Calculated properties

monoclinic TaWMo$_4$ (space group No. 12) / PET-OMAD-S (machine-learned potential) / volume of the conventional unit cell: 188.6 Å³ / number of formula units Z: 2
orthorhombic BaSr$_2$Au (space group No. 63) / r2SCAN+rVV10 / volume of the conventional unit cell: 682.9 Å³ / number of formula units Z: 4
PtRu3 (space group R-3m) / MACE-MPA-0 (machine-learned potential) / volume of the conventional unit cell (hexagonal axes): 172.8 Å³ / number of atoms in the cell: 12 / volume per atom: 14.40 Å³
MgGeSi2N4 (space group I-4) / DFT-PBEsol / volume of the conventional unit cell: 182.7 Å³ / number of atoms in the cell: 16
tetragonal La$_2$ScInN (space group No. 123) / HISS / volume of the conventional unit cell: 122.2 Å³ / number of formula units Z: 1
defect chalcopyrite HgIn$_2$Te$_4$ / DFT-PBE / volume of the conventional unit cell (Z = 2): 521.5 Å³
tetragonal Ni$_8$Sn (space group No. 139) / r2SCAN+rVV10 / volume of the conventional unit cell (18 atoms): 203.7 Å³ / volume per atom: 11.32 Å³
orthorhombic Hf$_2$ZrRhAu$_2$Al$_3$ (space group No. 38) / DFT-r2SCAN / volume of the conventional unit cell: 320.6 Å³ / number of formula units Z: 2 / volume per atom: 17.81 Å³
Ba2Sr4Se3Te3 (space group C2/m) / DFT-r2SCAN / volume of the conventional unit cell: 869.2 Å³ / number of atoms in the cell: 24 / volume per atom: 36.22 Å³
cubic Mg$_2$PdAg (space group No. 225) / DFT-r2SCAN / volume of the conventional unit cell (16 atoms): 268.8 Å³ / volume per atom: 16.80 Å³
monoclinic Ti$_2$Sn$_3$S$_{10}$ (space group No. 12) / PET-MAD-S 1.6+D3(BJ) (machine-learned potential) / volume of the conventional unit cell: 646.7 Å³ / number of atoms in the cell: 30
monoclinic Gd$_9$O$_3$N$_7$ (space group No. 8) / DFT-PBE / volume of the conventional unit cell (38 atoms): 608.8 Å³
KGe2SiP3 (space group Pmc21) / DFT-r2SCAN / volume of the conventional unit cell: 350.7 Å³ / number of atoms in the cell: 14 / volume per atom: 25.05 Å³
tetragonal Cd$_5$S$_2$Se$_2$Te (space group No. 119) / DFT-PBEsol / volume of the conventional unit cell: 555.8 Å³ / number of formula units Z: 2
rhombohedral ordered AlP$_{0.25}$As$_{0.75}$ (space group No. 160) / PET-OMAD-S (machine-learned potential) / volume of the conventional unit cell (hexagonal axes): 534.1 Å³ / number of atoms in the cell: 24
C5H4P2O3Se2 (space group P-1) / r2SCAN+D3(BJ) / volume of the conventional unit cell: 469.8 Å³ / number of atoms in the cell: 32 / volume per atom: 14.68 Å³
rhombohedral Zn$_2$Fe$_3$Ge (space group No. 166) / DFT-PBEsol / volume of the conventional unit cell (hexagonal axes): 230.5 Å³ / number of atoms in the cell: 18
CdGeNBi (space group P3m1) / PET-OMat-S (machine-learned potential) / volume of the conventional unit cell: 97.09 Å³ / number of atoms in the cell: 4 / volume per atom: 24.27 Å³
NaLiTaNbSe6 (space group R3) / DFT-PBE / volume of the conventional unit cell (hexagonal axes): 712.9 Å³ / number of formula units Z: 3
monoclinic Rb$_2$SnPbAsBi (space group No. 8) / DFT-PBEsol / volume of the conventional unit cell (48 atoms): 1782 Å³ / volume per atom: 37.13 Å³
Sc3NiGe3 (space group Pnma) / DFT-PBE / volume of the conventional unit cell: 497.3 Å³ / number of atoms in the cell: 28
hexagonal diiron phosphide (space group No. 189) / rev-vdW-DF2 / volume of the conventional unit cell: 98.55 Å³ / number of formula units Z: 3
orthorhombic Ca$_2$ZrTiO$_6$ (space group No. 38) / DFT-PBE / volume of the conventional unit cell: 278.2 Å³ / number of atoms in the cell: 20 / volume per atom: 13.91 Å³
Nb3Fe20B6 (space group Fm-3m) / DFT-r2SCAN / volume of the conventional unit cell (116 atoms): 1248 Å³